* Hf3TaN2 in Cmcm, no. 63, V_N^{0}: r²SCAN vacancy-induced Δμ_tot 0.00 μ_B